With r²SCAN, we obtain for Ba2NiPt6Si (R-3m) a C_abs/V of a small sphere in water (400–700 nm) of 14 μm²/μm³ and a C_abs/V of a small sphere in water (700–1350 nm) of 3.8 μm²/μm³. With r2SCAN+rVV10, we obtain for Fr3Sn2Br9 (P-3m1) a C_abs/V of a small sphere in water (400–700 nm) of 3.6 μm²/μm³ and a C_abs/V of a small sphere in water (700–1350 nm) of 9.8 μm²/μm³.